Simulation summary

Task: estimate the DFT (r2SCAN) result for bøgvadite (Na$_2$Ba$_2$SrAl$_4$F$_{20}$).
Answer: cell volume per atom 13 Å^3/atom

Q: What does DFT (r2SCAN) give for Au5 Ca4 Ge2 (P2/m, #10)?
A: The cell volume per atom is 23 Å^3/atom.

Q: What does rigid-ion Morse (force field) give for MgSnO3 (Imma)?
A: The cell volume per atom is 11 Å^3/atom.

Q: What does DFT (r2SCAN) give for Gd2SiO4(CO3) (P-1)?
A: The cell volume per atom is 12 Å^3/atom.

Q: What does DFT (r2SCAN) give for Rh2FeGe (I4/mmm)?
A: The cell volume per atom is 13 Å^3/atom.

Q: What does DFT (r2SCAN) give for Pd3 Si4 Sr2 Zn1 (P$\bar{4}$m2, #115)?
A: The cell volume per atom is 19 Å^3/atom.

Task: estimate the r²SCAN+rVV10 result for Ac3 La2 N4 (P$\bar{3}$m1, #164).
Answer: cell volume per atom 22 Å^3/atom

Task: estimate the r²SCAN+rVV10 result for Fe1 Te1 Y3 (P2$_1$/m, #11).
Answer: cell volume per atom 26 Å^3/atom

Q: What does DFT (r2SCAN) give for NbRh6Pt2 (C2/m)?
A: The cell volume per atom is 14 Å^3/atom.

Task: estimate the DFT-LDA result for Ca2 N3 Nb1 (C2/c, #15).
Answer: cell volume per atom 15 Å^3/atom

Q: What does DFT (PBEsol) give for HfTiMoCu (P4mm)?
A: The cell volume per atom is 16 Å^3/atom.

Q: What does DFT (PBEsol) give for Al2 Co1 Mo1 (P4/mmm, #123) (remark: not the ground state; doubtful)?
A: The cell volume per atom is 13 Å^3/atom.